{"formula": "MgFeIrO₆", "sg": "P3̄1c", "xc": "r2SCAN+U", "remark": "may be too low, without LO-TO splitting", "maximum phonon frequency [1/cm]": 740}
{"formula": "MnHC₂O₃", "sg": "P2₁/c", "xc": "r²SCAN", "maximum phonon frequency [1/cm]": 3637, "highest LO phonon frequency at Γ [1/cm]": 3637, "⟨ωph⟩ [1/cm]": 714, "Debye characteristic temperature from the first moment of the phonon spectrum [K]": 1369, "max. phononic bandgap width [1/cm]": 1794, "zero-point energy [meV per atom]": 132.7}
{"formula": "elpasolite Cs₂NaTbCl₆", "xc": "r2SCAN+rVV10", "maximum phonon frequency [1/cm]": 305, "⟨ωph⟩ [1/cm]": 122, "Debye characteristic temperature from the first moment of the phonon spectrum [K]": 234, "max. phononic bandgap width [1/cm]": 49, "zero-point energy [meV per atom]": 22.7, "mass-specific isochoric heat capacity at 298 K [J g⁻¹ K⁻¹]": 0.363}
{"formula": "LiAsF₆·H₂O", "sg": "Imma", "xc": "r²SCAN", "maximum phonon frequency [1/cm]": 3751, "highest LO phonon frequency at Γ [1/cm]": 3751, "⟨ωph⟩ [1/cm]": 596, "Debye characteristic temperature from the first moment of the phonon spectrum [K]": 1144, "max. phononic bandgap width [1/cm]": 2015, "zero-point energy [meV per atom]": 110.9}
{"formula": "Ag2MgCr2O8", "sg": "Amm2", "xc": "r²SCAN", "maximum phonon frequency [1/cm]": 987, "highest LO phonon frequency at Γ [1/cm]": 985, "⟨ωph⟩ [1/cm]": 361, "Debye characteristic temperature from the first moment of the phonon spectrum [K]": 692, "max. phononic bandgap width [1/cm]": 226, "zero-point energy [meV per atom]": 67.1}